DFT results

Mg2SnGeAs2P2 [C2] by r²SCAN -> cell volume V 396.5 Å³, number of formula units Z 2
monoclinic Lu₃HfV₄O₁₂ [P2₁/m] by r2SCAN+U -> cell volume V 436.8 Å³, number of formula units Z 2
trigonal MoSeTe [P-3m1] by r2SCAN+D3(BJ) -> cell volume V (6 atoms) 137.2 Å³, volume per atom 22.87 Å³
trigonal PbSbAsO₆ [P312] by SevenNet-l3i5 (machine-learned potential) -> cell volume V (9 atoms) 128.4 Å³, volume per atom 14.27 Å³
hexagonal TaNb₅N₆ [P-6m2] by PET-OMAD-S (machine-learned potential) -> cell volume V (12 atoms) 128.0 Å³, volume per atom 10.66 Å³
tetragonal Zn₁₀Si₉As₁₆Te₄ [I-4] by r2SCANh -> cell volume V 1765 Å³, number of atoms in the cell 78, volume per atom 22.63 Å³
cubic NbN [Fm-3m] by rev-vdW-DF2 -> cell volume V 86.63 Å³, number of formula units Z 4
rhombohedral ScNiO₃ [R3] by PET-OMat-S (machine-learned potential) -> cell volume V (hexagonal axes) 326.1 Å³, number of atoms in the cell 30, volume per atom 10.87 Å³
Hf3SnO8 [Cmmm] by GGA-PBEsol -> cell volume V (24 atoms) 255.8 Å³, volume per atom 10.66 Å³
monoclinic ordered MgLaAgSi₁.₅Ge₀.₅ [C2] by GGA-PBEsol -> cell volume V 400.8 Å³, number of atoms in the cell 20
rhombohedral ScTiN₂ [R-3m] by r²SCAN -> cell volume V (hexagonal axes) 123.6 Å³, number of formula units Z 3, volume per atom 10.30 Å³
orthorhombic Ca₈Bi₃AsO₂ [Amm2] by SevenNet-l3i5+D3(BJ) (machine-learned potential) -> cell volume V 705.3 Å³, number of formula units Z 2, volume per atom 25.19 Å³
orthorhombic LaIrC₂ [Cmcm] by r²SCAN -> cell volume V 231.8 Å³, number of formula units Z 4, volume per atom 14.49 Å³
monoclinic Y₈Rh₅O₈(OH)₄Se₄S₄ [P2/m] by r2SCAN+D4 -> cell volume V (37 atoms) 534.6 Å³
tetragonal Hf₄Fe [I4/m] by r²SCAN -> cell volume V (10 atoms) 196.2 Å³
hexagonal Ga₂CGe [P6₃/mmc] by PET-OMat-S (machine-learned potential) -> cell volume V (8 atoms) 118.4 Å³
trigonal BaCa₂Sb₂ [P-3m1] by LDA -> cell volume V (Z = 1) 182.8 Å³
BiScPI [P3m1] by PBE+D3(BJ) -> cell volume V 322.4 Å³, number of formula units Z 3
tetragonal MgCd₂HgTe₄ [I-4] by HSE06 -> cell volume V 558.8 Å³, number of formula units Z 2
tetragonal W₄CuAl₅ [P4/mmm] by PET-OMat-S (machine-learned potential) -> cell volume V 153.2 Å³, number of atoms in the cell 10
monoclinic La₂Se₃ [P2₁/m] by LDA -> cell volume V 310.4 Å³, number of formula units Z 2
orthorhombic Ag₂GeO₃ [Cmc2₁] by HSE06 (remark: doubtful: it relaxed to a cell whose proportions differ from the given one's by over 8%) -> cell volume V 361.3 Å³, number of atoms in the cell 24
Ta2Cu [P21/m] by GGA-PBEsol -> cell volume V 93.75 Å³, number of atoms in the cell 6, volume per atom 15.62 Å³
tetragonal Tb₂BiO₂ [I4/mmm] by PET-OMat-S (machine-learned potential) -> cell volume V 207.9 Å³, number of formula units Z 2
monoclinic C₆H₁₀O₅ [P2₁] by r2SCAN+rVV10 -> cell volume V (Z = 2) 336.0 Å³, volume per atom 8.000 Å³
tetragonal MoRh₃Zn₂ [P4/mmm] by r²SCAN -> cell volume V (Z = 1) 82.28 Å³, volume per atom 13.71 Å³
orthorhombic MgMn₂SSe₂ [Imm2] by GGA-PBEsol (remark: not the ground state) -> cell volume V (12 atoms) 287.0 Å³
triclinic TbTiVN₄ [P-1] by r²SCAN -> cell volume V (Z = 4) 382.2 Å³
orthorhombic Cs₂AgVS₄ [Fddd] by rVV10 -> cell volume V 1962 Å³, number of formula units Z 8
orthorhombic CSi₇ [Pmm2] by GFN1-xTB (tight binding) -> cell volume V (Z = 1) 150.5 Å³
Pb4S3Se [Cmmm] by GGA-PBEsol -> cell volume V 421.8 Å³, number of formula units Z 2, volume per atom 26.36 Å³
tetragonal MgGeP₂ [P-4m2] by SevenNet-0 (machine-learned potential) -> cell volume V 90.11 Å³, number of formula units Z 1